{"compound": "hexagonal WC", "space_group": "P-6m2", "method": "anisotropic Eliashberg theory in r²SCAN", "anisotropic Eliashberg Tc (r2SCAN) [K]": 0.0, "experimental value": "WC (cubic, Fm-3m): superconducting temperature = 10 K (rapidly cooled from melt)"}
{"compound": "HoRuB2", "space_group": "Pnma", "method": "anisotropic Eliashberg theory in r²SCAN", "anisotropic Eliashberg Tc (r2SCAN) [K]": 21.4}